Computed values

Q: What does DFT (r2SCAN) give for RbLiPbF6 (space group P-31c)?
A: The nearest neighbours (Li–F) is 2.05 Å, the nearest neighbours (Pb–F) is 2.08 Å and the nearest neighbours (Rb–F) is 2.82 Å.

Q: What does r2SCAN+D3(BJ)-ATM give for SrInGaSnO₆ (space group R3) (same cell size and shape as SrAlInSnO₆)?
A: The lowest optical phonon at the zone centre (negative if imaginary) is 134.0 cm⁻¹, the mean electronic relative permittivity is 4.007, the long-wavelength refractive index (mean over directions) is 2.002 and the birefringence (extraordinary less ordinary index) is -0.027.

Q: What does r2SCAN+rVV10 give for MnW₂Se₂S₄ (space group Pc)?
A: The electron mass within layers is 2.8 m_e, the electron density of states mass is 7.3 m_e, the effective density of conduction states at 300 K is 5e+20 per cm³, the distance to the next conduction band of its spin is 0.00 eV, the hole mass is 2.0 m_e and the hole mass within layers is 1.3 m_e.

Q: What does DFT (r2SCAN) give for LaAu3Al4 (space group P4/mmm)?
A: The volume is 20 Å³/atom.

Q: What does DFT (r2SCAN) give for the (100) facet of SrRuRhP₂ (space group I4̄m2) (3.9 Å thin film)?
A: The work function is 4.5 eV.

Q: What does DFT (r2SCAN) give for NiIrGaAl (space group P4mm)?
A: The wavelength (dip in reflectance) is 470 nm and the reflectance (dip in reflectance) is 37 %.

Q: What does DFT (r2SCAN) give for Zn₃Se₂S (space group Cc) (T/K = 300)?
A: The cubic forces at classical thermal displacements percent of harmonic is 21 and the four phonon percent of heat carrying phonons scattering is 13.

Task: estimate the DFT (r2SCAN) result for Ti₂VMoN₂ (space group Imm2) (under uniaxial strain of -3% in the [001] direction, other dimensions fixed).
Answer: lowest optical phonon at the zone centre (negative if imaginary) 170.8 cm⁻¹

Q: What does r2SCAN+D3(BJ) give for In4S4TeSe (space group Imm2)?
A: The computed smallest direct gap is 1.991 eV.

Q: What does r2SCAN+rVV10 give for C₇H₃NO₄Pb (space group P2₁/c)?
A: The electron effective mass is 5.40 m_e.

Task: estimate the hybrid DFT (HSE06) result for Zr2Ni2Sb (space group P4/mbm).
Answer: computed band gap 0.0 eV

Task: estimate the r2SCAN+rVV10 with HSE06 band edges result for a nitrogen dopant on a tellurium site (N_Te) in indium monotelluride (space group R3m) (3a site at (0, 0, 0.28)).
Answer: transition level above valence band (0/-1) 0.07 eV and transition level below conduction band (0/-1) 0.95 eV

Task: estimate the DFT (r2SCAN) result for VGe2 (space group P6222).
Answer: highest mode slope 3.5 cm-1/GPa, highest mode Gruneisen parameter 1.76, least Gruneisen parameter of modes from 50 cm-1 0.6 and bulk modulus 143 GPa

Task: estimate the DFT (r2SCAN) result for VFe₄ (space group I4/m).
Answer: reflectance (450 nm) 51 %, reflectance (550 nm) 54 %, reflectance (633 nm) 52 % and reflectance (650 nm) 52 %

Q: What does DFT (r2SCAN) give for CaRhGe₂ (space group Immm)?
A: The volume is 19 Å³/atom.

Q: What does AMSET without the carriers' screening of phonons (r2SCAN's bands fitted to HSE06's, with spin-orbit coupling) give for wurtzite-derived cadmium germanium nitride?
A: The share of polar phonons in the pure crystal's scattering of electrons at 900 K is 96 %, the ratio of the best axis's peak power factor with electrons at 900 K by AMSET to the worst axis's at that doping is 1.1, the peak power factor with electrons at 900 K by AMSET along the best axis is 4.9 μW/(cm K²), the conductivity with 10¹⁹ electrons per cm³ at 900 K by AMSET is 82 S/cm and the mobility with 10¹⁹ electrons per cm³ at 900 K by AMSET is 51 cm²/(V s).